When amorphous Hf85W15 oxide is calculated with r²SCAN (remark: a learned potential made the glass), the static dielectric constant is 17.683.
When non-crystalline SnO2-GeO2-Ga2O3 (molar ratio 81:16.4:2.6) is calculated with r²SCAN (remark: a learned potential made the glass), the static dielectric constant is 14.501.